hexagonal Co1 Ge2 In3 La3 (P-62m)
functional: r2SCAN
Ge 4p PDOS at EF (states/eV/Ge atom): 0.086

monoclinic As3 N1 Sn2 Zn2 (C2)
functional: r2SCAN
Zn 3d PDOS at EF (states/eV/Zn atom): 0.00
Sn 5s PDOS at EF (states/eV/Sn atom): 0.00
Sn 5p PDOS at EF (states/eV/Sn atom): 0.00
As 4s PDOS at EF (states/eV/As atom): 0.00
As 4p PDOS at EF (states/eV/As atom): 0.004
N 2p PDOS at EF (states/eV/N atom): 0.002

tetragonal B1 Pd4 (I4₁/amd)
functional: r2SCAN
Pd 4d PDOS at EF (states/eV/Pd atom): 0.25
B 2p PDOS at EF (states/eV/B atom): 0.14

orthorhombic Ag2 Ba1 Ga1 Se4 (I222)
functional: r²SCAN+rVV10
Ag 4d PDOS at EF (states/eV/Ag atom): 0.30
Ba 5d PDOS at EF (states/eV/Ba atom): 0.064
Ga 4s PDOS at EF (states/eV/Ga atom): 0.004
Ga 4p PDOS at EF (states/eV/Ga atom): 0.047
Se 4p PDOS at EF (states/eV/Se atom): 0.55

hexagonal Ga3 Ge1 Pt1 Rh1 Sc3 (P-6)
functional: r2SCAN
Ge 4p PDOS at EF (states/eV/Ge atom): 0.16

orthorhombic B6 Ce1 Mn2 (Immm)
functional: r2SCAN
Ce 5d PDOS at EF (states/eV/Ce atom): 0.16
Ce 4f PDOS at EF (states/eV/Ce atom): 1.09
Mn 3d PDOS at EF (states/eV/Mn atom): 0.60
B 2p PDOS at EF (states/eV/B atom): 0.10

La2SnBi6 (C2/m)
functional: r²SCAN+rVV10
La 5d PDOS at EF (states/eV/La atom): 0.46
La 4f PDOS at EF (states/eV/La atom): 0.14
Sn 5s PDOS at EF (states/eV/Sn atom): 0.057
Sn 5p PDOS at EF (states/eV/Sn atom): 0.41
Bi 6s PDOS at EF (states/eV/Bi atom): 0.024
Bi 6p PDOS at EF (states/eV/Bi atom): 0.39

TaNbNi (Ima2)
functional: r2SCAN
Ta 5d PDOS at EF (states/eV/Ta atom): 0.97
Nb 4d PDOS at EF (states/eV/Nb atom): 1.09
Ni 3d PDOS at EF (states/eV/Ni atom): 0.50

Cr2Rh2N (R-3m)
functional: r2SCAN
Cr 3d PDOS at EF (states/eV/Cr atom): 0.69
Rh 4d PDOS at EF (states/eV/Rh atom): 0.91
N 2p PDOS at EF (states/eV/N atom): 0.12

triclinic Au5 Pd4 Pt1 (P-1)
functional: r2SCAN
Pd 4d PDOS at EF (states/eV/Pd atom): 0.86
Pt 5d PDOS at EF (states/eV/Pt atom): 1.03
Au 5d PDOS at EF (states/eV/Au atom): 0.14

cubic Ag1 Pd2 Sn1 (Fm-3m)
functional: r2SCAN
Pd 4d PDOS at EF (states/eV/Pd atom): 0.26
Ag 4d PDOS at EF (states/eV/Ag atom): 0.063
Sn 5s PDOS at EF (states/eV/Sn atom): 0.085
Sn 5p PDOS at EF (states/eV/Sn atom): 0.52

Y3ScAl8 (P3m1)
functional: r2SCAN
Y 4d PDOS at EF (states/eV/Y atom): 0.94
Sc 3d PDOS at EF (states/eV/Sc atom): 1.14
Al 3p PDOS at EF (states/eV/Al atom): 0.27

cubic Ge4 La3 Ru4 (I-43m)
functional: r2SCAN
La 5d PDOS at EF (states/eV/La atom): 0.79
La 4f PDOS at EF (states/eV/La atom): 0.13
Ru 4d PDOS at EF (states/eV/Ru atom): 1.05
Ge 4s PDOS at EF (states/eV/Ge atom): 0.063
Ge 4p PDOS at EF (states/eV/Ge atom): 0.35

rhombohedral Hf3 Nb1 Zn8 (R3m)
functional: r2SCAN
Hf 5d PDOS at EF (states/eV/Hf atom): 0.90
Nb 4d PDOS at EF (states/eV/Nb atom): 1.35
Zn 3d PDOS at EF (states/eV/Zn atom): 0.015

orthorhombic Ni1 Rh2 Si2 Y1 (Imma)
functional: r2SCAN
Y 4d PDOS at EF (states/eV/Y atom): 0.32
Ni 3d PDOS at EF (states/eV/Ni atom): 0.44
Rh 4d PDOS at EF (states/eV/Rh atom): 0.27
Si 3p PDOS at EF (states/eV/Si atom): 0.17

orthorhombic Au2 Ga8 Pd3 (Cmmm)
functional: r2SCAN
Pd 4d PDOS at EF (states/eV/Pd atom): 0.21
Au 5d PDOS at EF (states/eV/Au atom): 0.071
Ga 4s PDOS at EF (states/eV/Ga atom): 0.068
Ga 4p PDOS at EF (states/eV/Ga atom): 0.27

orthorhombic N2 Sn1 Sr2 (Cmce)
functional: r2SCAN
Sr 4d PDOS at EF (states/eV/Sr atom): 0.019
Sn 5s PDOS at EF (states/eV/Sn atom): 0.019
Sn 5p PDOS at EF (states/eV/Sn atom): 0.058
N 2p PDOS at EF (states/eV/N atom): 0.057

tetragonal Al7 Ba2 Cd1 (P-4m2)
functional: r2SCAN
Ba 5d PDOS at EF (states/eV/Ba atom): 0.27
Cd 4d PDOS at EF (states/eV/Cd atom): 0.012
Al 3p PDOS at EF (states/eV/Al atom): 0.21

orthorhombic Cu4 La3 Si4 (Immm)
functional: r2SCAN
La 5d PDOS at EF (states/eV/La atom): 0.43
La 4f PDOS at EF (states/eV/La atom): 0.046
Cu 3d PDOS at EF (states/eV/Cu atom): 0.12
Si 3p PDOS at EF (states/eV/Si atom): 0.26

orthorhombic Rh1 Ti2 (Cmcm)
functional: r2SCAN
Ti 3d PDOS at EF (states/eV/Ti atom): 0.81
Rh 4d PDOS at EF (states/eV/Rh atom): 0.35

cubic B6 Si1 W12 (Im-3)
functional: r2SCAN
W 5d PDOS at EF (states/eV/W atom): 0.60
Si 3p PDOS at EF (states/eV/Si atom): 0.018
B 2p PDOS at EF (states/eV/B atom): 0.099

Sc3Mg8 (R-3m)
functional: r2SCAN
Sc 3d PDOS at EF (states/eV/Sc atom): 1.26

2H-NbSe₂
functional: r²SCAN+rVV10
Nb 4d PDOS at EF (states/eV/Nb atom): 0.74
Se 4p PDOS at EF (states/eV/Se atom): 0.099

La7BiSb2N2 (I4/mmm)
functional: r²SCAN+rVV10
N 2p PDOS at EF (states/eV/N atom): 0.086